LDA predicts that TiSiO₄ in P6̄m2, No. 187 has a cell volume V (Z = 2) of 242.9 Å³.
r2SCAN predicts that Y6Ge2Se3S in C2/m has a unit-cell volume of 580.8 Å³ and a number of atoms in the cell of 24.
r²SCAN+rVV10 predicts that MnCs₂Se₂ in Ibam, No. 72 has a unit-cell volume (Z = 4) of 711.8 Å³ and a volume per atom of 35.59 Å³.
PET-OMat-S (machine-learned potential) gives CdZnAg₂Sc₄ in C2/m, No. 12 a cell volume V (32 atoms) of 654.5 Å³.